r²SCAN run on PbYCuSe3 [No. 63] finished: unit-cell volume = 583.0 Å³, number of formula units Z = 4
optPBE-vdW run on chalcopyrite cadmium tin diarsenide [No. 122] finished: volume of the unit cell = 478.3 Å³, number of atoms in the cell = 16